First-principles data

With DFT-r2SCAN, we obtain for HfW₂Fe₉ (space group R-3m, no. 166) a plasma frequency of 2.73 eV, a rms Fermi velocity of 2.60 ×10⁵ m/s, a resistivity times mean free path of 18.6 ×10⁻¹⁶ Ω m², a lowest plasma frequency of 2.69 eV, a highest plasma frequency of 2.75 eV and a resistivity times mean free path along best axis of 17.9 ×10⁻¹⁶ Ω m².